Computed values

Formula & Symmetry & System & Method & Remark & Result & experiment \\
\hline
In2GaN3 & P-3m1 & (0001) plane strained biaxially by +2% & PBEsol & - & G_VRH 58.53 GPa; Young's modulus (Voigt–Reuss–Hill average) 157.2 GPa; elastic stiffness constant C11 252.5 GPa; elastic stiffness constant C12 155.9 GPa; elastic stiffness constant C13 83.47 GPa & - \\
LaOF & P-43m & - & r2SCAN & - & density 6.00 g/cm^3; decomposition energy ΔE_d (compound minus competing phases) 13 meV/atom; cohesive energy E_c 6.69 eV atom⁻¹ & LaOF (CaF2 type, Fm-3m): density 6 g/cm³ (X-ray density from lattice constants, X-ray diffraction) \\
half-Heusler TiPtGe & F-43m & at 6 GPa & PET-OMAD-S (machine-learned potential) & without LO-TO splitting & ω_max(Γ) 265 1/cm & - \\
RhPt & R-3m & - & PBE & - & average volume per atom 14.8 A^3/atom & - \\